Computed values

r2SCAN gives Ba2Pt3InGa4 (P-4m2) a reflectance at a wavelength of 450 nm of 48 %, a reflectance at a wavelength of 550 nm of 61 %, a reflectance at a wavelength of 633 nm of 58 % and a reflectance at a wavelength of 650 nm of 60 %.